Simulation summary

formula, space group, case, method, remark, result
monoclinic USb2O6, C2/m, mobile holes (h⁺), HSE06 with spin–orbit coupling, -, thermopower at room temperature for a doping level of 1e+18 cm⁻³ 483 μV/K; thermopower at room temperature for a doping level of 1e+19 cm⁻³ 288 μV/K; thermopower at room temperature for a doping level of 1e+20 cm⁻³ 117 μV/K; thermopower at room temperature for a doping level of 1e+21 cm⁻³ 30 μV/K
tetragonal Ag3LuSb2, P4/nmm, non-spin-polarized, r2SCAN+rVV10, -, formation enthalpy -0.38 eV/atom
orthorhombic CuLa4LiO8, Cmmm, conduction electrons, HSE06 with spin–orbit coupling, -, thermopower at 900 K for a doping level of 1e+18 cm⁻³ -758 μV/K; thermopower at 900 K for a doping level of 1e+19 cm⁻³ -560 μV/K; thermopower at 900 K for a doping level of 1e+20 cm⁻³ -361 μV/K; thermopower at 900 K for a doping level of 1e+21 cm⁻³ -162 μV/K
tetragonal Zn4Au3MgY2, P-4m2, -, r2SCAN meta-GGA, -, absorptive part of the interband relative permittivity at 3 eV 8.9; absorptive part of the interband relative permittivity at 5 eV 5.8
Mg2ZnSeS2, Cmc21, "F on Se's site, in the growth that favours it most", r2SCAN with HSE06 band edges, -, formation energy at the VBM for charge state +1 -0.84 eV; formation energy at the VBM for charge state 0 1.87 eV; formation energy at the VBM for charge state -1 4.88 eV
C10H28Cl4N4O4, P-1, -, HSE06 hybrid DFT, -, calculated minimum direct band gap 7.06 eV; bandgap calculated with spin–orbit coupling (SOC) 7.00 eV
tetragonal Zn9Rh2La, I4_1/amd, -, r2SCAN meta-GGA, -, formation enthalpy -0.40 eV/atom
hexagonal BeS, P6_3mc, -, r2SCAN meta-GGA, signs depend on the cell's orientation, r33 (ionic) 0.85 pm/V; r13 (ionic) -0.40 pm/V; r51 (ionic) -0.40 pm/V